Computed values

CsBeBrCl2 (#9), +2.4% axial strain in the [100] direction
functional: r2SCAN
longest distance from Cs to its first shell of neighbours: 3.690 Å
mean transverse strain: -0.229 %